Crystal & Symmetry & Theory & Result \\
\hline
GeBiInSe$_{4}$ & I$\bar{4}$m2, no. 119 & DFT (PBEsol) & conventional cell volume (14 atoms) 354.5 Å³ \\
ZrTiNi4Te6 & Pm & rev-vdW-DF2 & conventional cell volume 275.5 Å³; number of formula units Z 1; volume per atom 22.96 Å³ \\
CoRh$_{7}$ intermetallic & Fm$\bar{3}$m, no. 225 & r2SCAN meta-GGA & conventional cell volume 432.3 Å³; number of atoms in the cell 32 \\
tetragonal antiperovskite Mn$_{3}$GeN & I4/mcm, no. 140 & DFT (PBE) & conventional cell volume 225.2 Å³; number of formula units Z 4 \\